| Compound | Space group | Method | Volume of the unit cell (18 atoms) [Å³] |
|---|---|---|---|
| monoclinic Ge2Sb2Te5 | #8 | SevenNet-l3i5 (machine-learned potential) | 580.4 |